Q: What does r2SCAN give for Na2Ga2GeS6 (space group Fdd2, no. 43)?
A: The electrons per atom (filled shells, Ga 4s) is 1.0, the band centre from the valence band top (filled shells, Ga 4s) is -7.06 eV, the electrons per atom (filled shells, Ga 4p) is 1.7, the electrons per atom (filled shells, Ge 4s) is 1.2, the band centre from the valence band top (filled shells, Ge 4s) is -9.64 eV and the electrons per atom (filled shells, Ge 4p) is 2.1.

Q: What does r2SCAN give for TiNiRuGa (space group F-43m, no. 216)?
A: The electrons per atom (filled shells, Ga 4s) is 1.2, the band centre from the Fermi level (filled shells, Ga 4s) is -7.87 eV, the electrons per atom (filled shells, Ga 4p) is 2.5 and the band centre from the Fermi level (filled shells, Ga 4p) is -3.96 eV.

Task: estimate the r²SCAN+rVV10 result for BaTiTe3 (space group P6_3/mmc, no. 194).
Answer: electrons per atom (filled shells, Te 5p) 4.7 and band centre from the Fermi level (filled shells, Te 5p) -2.56 eV

Q: What does r2SCAN give for YNbCo4B4 (space group P4/mmm, no. 123)?
A: The electrons per atom (filled shells, B 2p) is 2.6 and the band centre from the Fermi level (filled shells, B 2p) is -3.78 eV.

Task: estimate the r2SCAN result for Ta4Nb5Mo (space group P4/mmm, no. 123).
Answer: electrons per atom (filled shells, Ta 5d) 3.9, band centre from the Fermi level (filled shells, Ta 5d) -1.66 eV, electrons per atom (filled shells, Nb 4d) 4.3, band centre from the Fermi level (filled shells, Nb 4d) -1.77 eV, electrons per atom (filled shells, Mo 4d) 5.3 and band centre from the Fermi level (filled shells, Mo 4d) -1.86 eV

Task: estimate the r2SCAN result for Y2Ir2Ga (space group Immm, no. 71).
Answer: electrons per atom (filled shells, Y 4d) 2.0, band centre from the Fermi level (filled shells, Y 4d) -2.81 eV, electrons per atom (filled shells, Ir 5d) 8.1, band centre from the Fermi level (filled shells, Ir 5d) -2.78 eV, electrons per atom (filled shells, Ga 4s) 1.2 and band centre from the Fermi level (filled shells, Ga 4s) -7.30 eV

Q: What does r²SCAN+rVV10 give for CeEuO2Br2 (space group P4mm, no. 99)?
A: The electrons per atom (filled shells, Ce 5d) is 1.4, the band centre from the Fermi level (filled shells, Ce 5d) is -4.46 eV, the electrons per atom (filled shells, Ce 4f) is 1.0, the electrons per atom (filled shells, Eu 5d) is 1.1 and the band centre from the Fermi level (filled shells, Eu 5d) is -4.15 eV.

Q: What does r²SCAN+rVV10 give for Sr3LaSb3 (space group Cc)?
A: The electrons per atom (filled shells, La 5d) is 2.0, the electrons per atom (filled shells, La 4f) is 0.2, the band centre from the valence band top (filled shells, La 4f) is -1.04 eV, the electrons per atom (filled shells, Sb 5s) is 1.7, the band centre from the valence band top (filled shells, Sb 5s) is -8.37 eV and the electrons per atom (filled shells, Sb 5p) is 4.6.